r2SCAN+rVV10 predicts that NdCeH$_{2}$Br$_{4}$ (No. 187) has an electrons per atom (filled shells, Br 4p) of 5.3 and a band centre from the valence band top (filled shells, Br 4p) of -3.73 eV.

r2SCAN+rVV10 gives AcBi2 (Cmce) a bulk modulus of 50 GPa.

DFT-r2SCAN gives titanium rhodium germanide (Ti$_{5}$Rh$_{6}$Ge) (No. 10) an energy of the cheapest swap of two unlike atoms of 0.20 eV.

DFT-HSE06 gives MgPbSeS (I41md) a mean electron effective mass of 0.20 electron masses.

DFT-HSE06 gives CrP$_{2}$O$_{7}$ (No. 4) a calculated band gap of 2.11 eV.

DFT-r2SCAN gives A-site-ordered perovskite Co$_{2}$LaBaO$_{6}$ a density of 7.03 g/cm³, an energy above competing phases of 85 meV/atom, a cohesive energy of 5.47 eV/atom and a states at Fermi level of 0.38 per eV per atom.

DFT-r2SCAN gives Ta$_{2}$Hf$_{3}$C$_{3}$N$_{2}$ (No. 139) a bulk modulus of 290 GPa.

DFT-HSE06 gives CsKAgAs (Ama2) a shear modulus (Hill average) of 6.45 GPa, a Young's modulus (Hill average) of 17.30 GPa, a highest zone-centre vibration of the computed cell of 213.4 cm⁻¹, an energy of mixing from Cs2AgAs and K2AgAs in the Cmcm structure of 21.85 meV/atom, a Poisson's ratio (Hill average) of 0.341 and a longitudinal speed of sound in a polycrystal of 2.503 km/s.

r2SCAN+rVV10 gives ThK$_{2}$I$_{4}$Br$_{2}$ (No. 12) a distance to the next valence band of 0.11 eV.

DFT-r2SCAN gives Pr$_{2}$O$_{2}$Se (No. 164) a vibrational free energy (50 K) of 43 meV/atom, a vibrational free energy (100 K) of 40 meV/atom, a vibrational free energy (200 K) of 26 meV/atom, a vibrational free energy (298 K) of 1 meV/atom, a vibrational free energy (600 K) of -114 meV/atom and a vibrational free energy (1000 K) of -324 meV/atom.

DFT-r2SCAN gives Ti$_{3}$WCo$_{2}$ intermetallic (No. 123) a nearest neighbours (Ti–Co) of 2.60 Å and a nearest neighbours (Ti–W) of 2.70 Å.

DFT-r2SCAN gives Ti$_{3}$FePd$_{12}$ intermetallic (No. 123) a net magnetic moment of 0.00 μB per atom.

DFT-PBEsol gives CdNiSn2N4 (P2221) (2 + 2 superlattice) a reflectance at 589 nm of 25.42 %, a refractive index at 589 nm of 2.595, an extinction coefficient at 589 nm of 0.997, a refractive index at 193 nm of 2.119 and an extinction coefficient at 193 nm of 1.374.

DFT-r2SCAN predicts that cesium silver fluoride (CsAgF$_{4}$) (No. 123) (on the lattice of CsCuF4) has a density of states within about 0.2 eV of the Fermi level of 0.200 states/eV per atom.

DFT-r2SCAN gives Ti2TaPt5 (Ibam) a mean Bader charge (Ti) of 1.62 e, a mean Bader charge (Ta) of 1.67 e and a mean Bader charge (Pt) of -0.98 e.

r2SCAN, from the optical spectrum gives TiW6Re3 (R-3m) a plasma energy of the free electrons of 4.29 eV.

DFT-r2SCAN predicts that terbium ruthenium oxide (TbRuO$_{4}$) (No. 14) (remark: 4f moments left out) has a net magnetic moment of 0.00 μB per atom.

HSE06+D3(BJ) gives zirconium vanadium tin selenide (ZrV$_{2}$SnSe$_{8}$) (No. 5) (remark: doubtful: it includes the strain energy of another functional's geometry) a formation energy of -0.84 eV per atom.

r2SCAN with spin–orbit coupling gives bismuth indium selenide (BiInSe$_{3}$) (No. 36) (remark: The undoped crystal's own electrons and holes change the coefficient by 10 μV/K or more up to 10¹⁸ per cm³ at 900 K, and the second set's often at heavier doping and lower temperature too. Those values hang on the gap, and on giving electrons and holes the same relaxation time. r2SCAN usually makes a gap too narrow. HSE06 gives these bands a gap of 1.15 eV) a undoped Seebeck coefficient with scattering by density of states (600 K) of -733 μV/K and a undoped Seebeck coefficient with scattering by density of states (900 K) of -485 μV/K.

r2SCAN+rVV10 gives F$\bar{4}$3m GaSb(110) with a Pnnm RuSb$_{2}$(010) overlayer a work of separation of 1.34 J/m², a shortest distance across of 2.65 Å and an interface dipole of 0.16 eV.

r2SCAN-L predicts that Co$_{3}$Cu intermetallic (No. 44) has a density of states within about 0.4 eV of the Fermi level of 0.939 states/eV per atom, a spin polarisation near the Fermi level of -67.73 % and a largest spin moment on one atom of 1.657 μB.

r2SCAN with spin–orbit coupling predicts that K$_{2}$AsH (No. 63) has a r2SCAN gap with the coupling of 1.52 eV.

DFT-PBEsol gives strontium gallium oxide (Sr$_{6}$Ga$_{2}$O) (No. 225) a density of states within about 0.2 eV of the Fermi level of 1.281 states/eV per atom, a shear modulus (Hill average) of 10.41 GPa, a Young's modulus (Hill average) of 27.83 GPa, an elastic constant C11 of 32.92 GPa, an elastic constant C12 of 25.93 GPa and an elastic constant C44 of 20.76 GPa.

DFT-HSE06 predicts that a Ge dopant on a Si site (Ge$_{\mathrm{Si}}$) in melt-quenched amorphous O$_{0.6667}$Si$_{0.3333}$ (remark: this method missed its lab check; a learned potential made the glass; HSE06 spreads holes too much in silica; often inside a band) has a standard deviation over sites of the vertical level above valence band (charge -1 to -2) of 0.11 eV.

rVV10 predicts that A15 Mo$_{3}$Si has a bulk modulus of 242 GPa.

DFT-r2SCAN predicts that EuCo$_{5}$ intermetallic (No. 62) has a density of 8.28 g/cm³, a cohesive energy of 4.24 eV/atom and a states at Fermi level of 0.61 per eV per atom.

r2SCAN+U gives TlCu5V3O13 (P-1) an electrons per atom (filled shells, Tl 6s) of 1.8, a band centre from the valence band top (filled shells, Tl 6s) of -2.23 eV, an electrons per atom (filled shells, Tl 6p) of 0.5, a band centre from the valence band top (filled shells, Tl 6p) of -3.18 eV, an electrons per atom (filled shells, Cu 3d) of 9.2 and a band centre from the valence band top (filled shells, Cu 3d) of -3.41 eV.

r2SCAN+rVV10 predicts that As$_{3}$Cl$_{11}$ (No. 8) has a hole mass (along a) of 2.1 m_e, a hole mass (along b) of 4.1 m_e and a hole mass (normal to the ab plane) of 33 m_e.

DFT-r2SCAN predicts that RhPd2In6 (P-3m1) has a unscreened plasma energy of free electrons of 7.33 eV, a least unscreened plasma energy over polarisations of 7.14 eV, a lowest plasmon of 12.44 eV, a plasmonic quality −ε1/ε2 at 633 nm of 1.1, a sunlight absorbed by an opaque piece of 25 % and a daylight through a 10 nm film of 39 %.

DFT-r2SCAN predicts that Al$_{5}$CuS$_{8}$ thiospinel (at 300 K) has a frequency below which heat is carried in 100 nm grains (50%) of 81 cm-1 and a frequency below which heat is carried in 100 nm grains (90%) of 227 cm-1.

DFT-r2SCAN predicts that Nb$_{2}$VFe$_{3}$ intermetallic (No. 166) has a nearest neighbours (Fe–Fe) of 2.44 Å, a nearest neighbours (V–Fe) of 2.46 Å and a nearest neighbours (Nb–V) of 2.86 Å.

DFT-r2SCAN gives Ni$_{3}$Zn$_{2}$Ga intermetallic (No. 123) a colour CIELAB (L*) of 78, a colour CIELAB (a*) of 1, a colour CIELAB (b*) of 17 and a colour CIELAB (C*) of 17.